Computed values

1. SrAl2C2 in Pnma: r2SCAN meta-GGA unit cell volume (20 atoms) 271.8 Å³, volume per atom 13.59 Å³
2. BiPtSe in P213: r2SCAN+rVV10 unit cell volume (Z = 4) 271.2 Å³